Crystal, Symmetry, System, Theory, Remark, Result
TaNbW2Mo8, P-1, -, PET-OMAD-S (machine-learned potential), -, modulus of rigidity (Hill average) 91.87 GPa; Hill-averaged Young's modulus 245.6 GPa; maximum phonon frequency at Γ (simulation cell) 261.2 cm-1; NbWMo4–TaWMo4 mixing energy (C2/m endmembers as reference) 0.434 meV/atom; ν_VRH 0.337; longitudinal wave velocity of the polycrystalline aggregate 5.486 km/s
BiAs5S2Te7, Cm, -, r²SCAN+D3(BJ), -, average volume per atom 27.7 Å³/atom
La3CSe2, Fddd, -, r²SCAN+rVV10, -, occupied Se 4p band centre relative to EF -3.96 eV
Li3NbO4, P2/c, antisite Li on the Nb sublattice, r²SCAN with HSE06 band edges, -, (4−/3−) CTL above the VBM 3.07 eV; (4−/3−) CTL below the CBM 2.41 eV
ordered W0.5Mo0.5Te2, Pmma, "temperature: 600, bands: hse06, carriers: holes, doping: 19", "AMSET without the carriers' screening of phonons (r²SCAN's bands fitted to HSE06's, with spin-orbit coupling)", -, "p-type Seebeck coefficient S (10¹⁹ cm⁻³, 600 K, AMSET) 405 μV K⁻¹; p-type PF_max (AMSET, 600 K) 31.5 μW/(cm K²); AMSET best-axis power factor S²σ at optimal hole doping at 600 K 48.3 μW/(cm K²); AMSET peak σS² along the most favorable axis divided by σS² along the least favorable axis at equal p-type doping and 600 K 50.6; p-type zT_max at 600 K for an assumed κ_lat 1.35"
filled skutterudite EuFe4P12, -, -, DFT-r2SCAN, -, magnetization 0.26 T; spin polarization at EF 84 %
Sc2Si2O7 deposited on 4H-SiC, -, -, DFT-r2SCAN, a learned potential made the glass, gate dielectric density 2.70 g cm⁻³; ion-clamped dielectric constant of the insulator 2.81
Fd-3m Ge(111) on Fd-3m Si(111), -, -, r²SCAN+rVV10, -, closest atomic contact across the interface 2.39 Å